According to DFT-PBE, NpOs<sub>2</sub>Si<sub>2</sub> (I4/mmm) has a cell volume V (10 atoms) of 168.3 Å³. At the DFT-r2SCAN level, Pt<sub>2</sub>TlSb<sub>3</sub> (Pm) shows a cell volume V (6 atoms) of 145.5 Å³. According to r²SCAN+D3(BJ)-ATM, ZnIn<sub>2</sub>Se<sub>4</sub> (Fd-3m) has a cell volume V of 1377 Å³, a number of formula units Z of 8 and a volume per atom of 24.59 Å³. According to PET-OMat-S (machine-learned potential), CoAgCu2 (R-3m) has a cell volume V (hexagonal axes) of 158.8 Å³ and a number of atoms in the cell of 12. According to r²SCAN+D3(BJ), Na2PtI4Br2 (P-1) has a cell volume V (9 atoms) of 294.7 Å³. According to DFT-PBEsol, SbGa<sub>4</sub>P<sub>3</sub>As<sub>2</sub> (R3m) has a cell volume V (hexagonal axes, 30 atoms) of 689.6 Å³. At the DFT-PBEsol level, BaHf(BO<sub>3</sub>)<sub>2</sub> (R-3c) shows a cell volume V (hexagonal axes, Z = 6) of 772.2 Å³. According to HSEsol, BeAlSiO<sub>4</sub>(OH) (P2<sub>1</sub>/c) has a cell volume V (Z = 4) of 306.4 Å³. At the DFT-PBEsol level, CuPt-ordered In<sub>2</sub>AsSb shows a cell volume V (hexagonal axes) of 377.0 Å³ and a number of atoms in the cell of 12. According to DFT-PBEsol, MgCd<sub>3</sub>Te<sub>4</sub> (Pm-3m) has a cell volume V of 214.2 Å³, a number of formula units Z of 1 and a volume per atom of 26.77 Å³. According to DFT-r2SCAN, CaFeCuC (P4/nmm) has a cell volume V (8 atoms) of 116.2 Å³. According to PET-OMAD-S (machine-learned potential), WC-type TaC has a cell volume V of 22.64 Å³ and a number of atoms in the cell of 2.